Calculated properties

We ran r²SCAN on Zr2Mn3Al in C2/m and found that its atomization energy per atom is 4.40 eV per atom, its electronic DOS g(E_F) is 0.75 per eV per atom, its Sommerfeld parameter γ from the bare DOS at E_F is 10.56 mJ/(mol K²) and its ρ is 6.11 g/cm³.
When TiPd₂Zn in I4/mmm, No. 139 is calculated with PBEsol+DMFT, the Sommerfeld coefficient γ is 5.440 mJ/(mol K²).
We ran r2SCAN+U on ZnVSF₅ in P1̄, No. 2 and found that its heat capacity C_v at 50 K is 42.4 J/(mol K), its heat capacity C_v at 100 K is 87.2 J/(mol K), its heat capacity C_v at 200 K is 142.4 J/(mol K), its heat capacity C_v at 298 K is 167.2 J/(mol K), its heat capacity C_v at 600 K is 190.4 J/(mol K) and its heat capacity C_v at 1000 K is 196.0 J/(mol K).
We ran r²SCAN on SrLaCuGe₃ in Fmmm, No. 69 and found that its convex hull distance ΔE_hull is 12 meV per atom, its atomization energy per atom is 4.25 eV per atom, its electronic DOS g(E_F) is 0.44 per eV per atom, its Sommerfeld parameter γ from the bare DOS at E_F is 6.24 mJ/(mol K²) and its ρ is 6.08 g/cm³.
When Co₆Al₅Si in Cmmm, No. 65 is calculated with r²SCAN, the convex hull distance ΔE_hull is 0.0 meV per atom, the atomization energy per atom is 4.79 eV per atom, the electronic DOS g(E_F) is 0.23 per eV per atom, the Sommerfeld parameter γ from the bare DOS at E_F is 6.4 mJ/(mol K²) and the ρ is 6.39 g/cm³.
When ZrCoPtZn in F-43m is calculated with r²SCAN, the convex hull distance ΔE_hull is 58 meV per atom, the atomization energy per atom is 5.02 eV per atom, the electronic DOS g(E_F) is 0.31 per eV per atom, the Sommerfeld parameter γ from the bare DOS at E_F is 2.92 mJ/(mol K²), the ρ is 11.07 g/cm³ and the formation energy E_f calculated with spin–orbit coupling (SOC) is -0.620 eV per atom.
When Sc5Co2Ga in I4/mcm is calculated with r²SCAN, the convex hull distance ΔE_hull is 89 meV per atom, the atomization energy per atom is 4.34 eV per atom, the electronic DOS g(E_F) is 0.78 per eV per atom, the Sommerfeld parameter γ from the bare DOS at E_F is 14.72 mJ/(mol K²) and the ρ is 4.54 g/cm³.
When Zr2TiMoS8 in P-3m1 is calculated with PBEsol+DMFT, the Sommerfeld coefficient γ is 7.94 mJ/(mol K²).
We ran r2SCAN+rVV10 on YBiOS₂ in P4/nmm, No. 129 and found that its S_vib(50 K) is 18.5 J/(mol K), its S_vib(100 K) is 54.0 J/(mol K), its S_vib(200 K) is 113.0 J/(mol K), its S_vib(298 K) is 155.5 J/(mol K), its S_vib(600 K) is 237.5 J/(mol K) and its S_vib(1000 K) is 300.0 J/(mol K).
When PO₂F in P2₁2₁2₁, No. 19 is calculated with r2SCAN+rVV10, the heat capacity C_v at 50 K is 15.2 J/(mol K), the heat capacity C_v at 100 K is 28.8 J/(mol K), the heat capacity C_v at 200 K is 49.6 J/(mol K), the heat capacity C_v at 298 K is 63.2 J/(mol K), the heat capacity C_v at 600 K is 84.0 J/(mol K) and the heat capacity C_v at 1000 K is 93.2 J/(mol K).
We ran r2SCAN+rVV10 on amorphous 90SiO₂–10CaO (mol%) (remark: a learned potential made the glass; the cells have voids) and found that its vibrational entropy (300 K) is 1.77 k_B per atom and its zero-point energy is 101 meV per atom.
When Pt₂CuAg in R3̄m, No. 166 is calculated with r²SCAN, the convex hull distance ΔE_hull is 2 meV per atom, the atomization energy per atom is 4.66 eV per atom, the electronic DOS g(E_F) is 0.38 per eV per atom, the Sommerfeld parameter γ from the bare DOS at E_F is 3.60 mJ/(mol K²), the ρ is 15.73 g/cm³ and the formation energy E_f calculated with spin–orbit coupling (SOC) is -0.119 eV per atom.
When MgNi2Ga in P4/mmm is calculated with PBEsol+DMFT, the Sommerfeld coefficient γ is 8.300 mJ/(mol K²).
We ran r²SCAN on Ca4ZnAl in P4/mmm and found that its convex hull distance ΔE_hull is 33 meV per atom, its atomization energy per atom is 2.40 eV per atom, its electronic DOS g(E_F) is 0.75 per eV per atom, its Sommerfeld parameter γ from the bare DOS at E_F is 10.56 mJ/(mol K²) and its ρ is 2.27 g/cm³.
We ran r²SCAN on CeCr₄Al₈ in I4/mmm, No. 139 and found that its convex hull distance ΔE_hull is 5 meV per atom, its atomization energy per atom is 3.88 eV per atom, its electronic DOS g(E_F) is 0.35 per eV per atom, its Sommerfeld parameter γ from the bare DOS at E_F is 10.8 mJ/(mol K²) and its ρ is 4.34 g/cm³.
We ran r2SCAN+U on Sr₂VMoO₆ in P4/mmm, No. 123 and found that its convex hull distance ΔE_hull is 24 meV per atom, its electronic DOS g(E_F) is 0.13 per eV per atom, its Sommerfeld parameter γ from the bare DOS at E_F is 3.1 mJ/(mol K²) and its ρ is 5.69 g/cm³.
When InTa2Se2S2 in Imm2 is calculated with r²SCAN, the convex hull distance ΔE_hull is 10 meV per atom, the atomization energy per atom is 5.16 eV per atom, the electronic DOS g(E_F) is 0.34 per eV per atom, the Sommerfeld parameter γ from the bare DOS at E_F is 5.53 mJ/(mol K²), the ρ is 7.17 g/cm³ and the formation energy E_f calculated with spin–orbit coupling (SOC) is -0.973 eV per atom.
When chalcopyrite CuGaSe2 in I-42d (at 0.5 GPa) is calculated with PET-OMAD-S (machine-learned potential), the lowest optical-branch frequency at the BZ center (negative for an imaginary mode) is 58.87 cm-1, the mean linear thermal expansivity at 300 K is 7.676 ppm/°C, the macroscopic Grüneisen parameter at 300 K is 0.868, the C_p(300 K) is 95.04 J/(mol K) and the S(298.15 K) is 146.96 J/(mol K). In experiments on CuGaSe2 (chalcopyrite, I-42d) at ambient pressure, the linear thermal expansion coefficient is 5.2 10⁻⁶/K (along c, 300 to 670 K).
We ran r²SCAN on Hf₃BN₂ in Immm, No. 71 and found that its convex hull distance ΔE_hull is 10 meV per atom, its atomization energy per atom is 7.38 eV per atom, its electronic DOS g(E_F) is 0.21 per eV per atom, its Sommerfeld parameter γ from the bare DOS at E_F is 2.94 mJ/(mol K²), its ρ is 12.88 g/cm³ and its formation energy E_f calculated with spin–orbit coupling (SOC) is -1.567 eV per atom.
When the (100) surface of K2PdS2 in Immm (9.0 Å film) is calculated with PBEsol+DMFT, the Sommerfeld coefficient γ is 2.245 mJ/(mol K²).
When C15 Laves phase BaPd₂ is calculated with r²SCAN, the heat capacity C_v at 50 K is 39.6 J/(mol K), the heat capacity C_v at 100 K is 62.4 J/(mol K), the heat capacity C_v at 200 K is 71.4 J/(mol K), the heat capacity C_v at 298 K is 73.2 J/(mol K), the heat capacity C_v at 600 K is 74.4 J/(mol K) and the heat capacity C_v at 1000 K is 74.7 J/(mol K).
When Ti₂CrB₆ in P6/mmm, No. 191 is calculated with r²SCAN, the convex hull distance ΔE_hull is 12 meV per atom, the atomization energy per atom is 6.40 eV per atom, the electronic DOS g(E_F) is 0.18 per eV per atom, the Sommerfeld parameter γ from the bare DOS at E_F is 3.78 mJ/(mol K²) and the ρ is 4.73 g/cm³.
When Mg₄Ni₇Ge₆ in Im3̄m, No. 229 is calculated with r²SCAN, the convex hull distance ΔE_hull is 0.0 meV per atom, the atomization energy per atom is 4.04 eV per atom, the electronic DOS g(E_F) is 0.28 per eV per atom, the Sommerfeld parameter γ from the bare DOS at E_F is 11.2 mJ/(mol K²) and the ρ is 6.66 g/cm³.
When Magnéli phase V₇O₁₃ is calculated with r²SCAN, the convex hull distance ΔE_hull is 1 meV per atom, the atomization energy per atom is 6.14 eV per atom, the electronic DOS g(E_F) is 0.26 per eV per atom, the Sommerfeld parameter γ from the bare DOS at E_F is 12.4 mJ/(mol K²) and the ρ is 4.72 g/cm³.